YBr3 [C2/m] by rVV10 → volume of the conventional unit cell 550.7 Å³, number of formula units Z 4
Li₈VO₆ [R-3] by PBEsol → volume of the conventional unit cell (hexagonal axes, Z = 3) 362.4 Å³, volume per atom 8.053 Å³
PbSO3F4 [P213] by r2SCAN → unit-cell volume (36 atoms) 536.0 Å³, volume per atom 14.89 Å³
CaTiO3 [R-3] by r2SCAN → unit cell volume (hexagonal axes, 30 atoms) 363.0 Å³
Nb3SeO8 [C2/m] by r²SCAN+D3(BJ) → cell volume V 311.5 Å³, number of formula units Z 2
MgZr3Sc3Sn [Pm] by HISS → volume of the unit cell 183.8 Å³, number of formula units Z 1
chalcopyrite-type zinc germanium phosphide by HSE06 → unit cell volume (16 atoms) 321.8 Å³, volume per atom 20.11 Å³
orthorhombic heptachromium tricarbide by HSEsol → unit cell volume 421.2 Å³, number of formula units Z 4
LuAuSi [P6₃mc] by MACE-MPA-0 (machine-learned potential) → unit cell volume (6 atoms) 114.2 Å³
ScNbN2 [P-3m1] by PET-OMAD-S (machine-learned potential) → unit cell volume (Z = 4) 171.4 Å³
Hg2SnSiBi4 [I-4] by PBEsol → unit cell volume 568.1 Å³, number of atoms in the cell 16, volume per atom 35.51 Å³
TiTaCo₆ [P4/mmm] by EAM (force field) → conventional cell volume 99.88 Å³, number of atoms in the cell 8, volume per atom 12.49 Å³
1T-niobium disulfide by r²SCAN+D3(BJ) → cell volume V (3 atoms) 57.85 Å³, volume per atom 19.28 Å³
Zr8W [I4/mmm] by PET-OMAD-S (machine-learned potential) → conventional cell volume 381.2 Å³, number of formula units Z 2, volume per atom 21.18 Å³
MnFe [Pmmn] by LDA → volume of the unit cell 39.16 Å³, number of formula units Z 2
HfZrIr2Ni2 [Pm] by PET-OMat-S (machine-learned potential) → volume of the unit cell 95.66 Å³, number of formula units Z 1